First-principles data

## Ag1 Ba2 Bi1 Te1 [P6₃/mmc, no. 194]
r2SCAN+rVV10 results
volume of the unit cell: 368.6 Å³
number of formula units Z: 2

## C1 F6 O2 Te1 [P1̄, no. 2]
r2SCAN+rVV10 results
volume of the unit cell: 283.4 Å³
number of atoms in the cell: 20

## Ac1 Mg1 Pb1 [I4/mmm, no. 139]
r2SCAN results
volume of the unit cell: 386.5 Å³
number of atoms in the cell: 12
volume per atom: 32.21 Å³

## ZrTiSi2 [Pmn21]
r2SCAN results
volume of the unit cell: 129.8 Å³
number of atoms in the cell: 8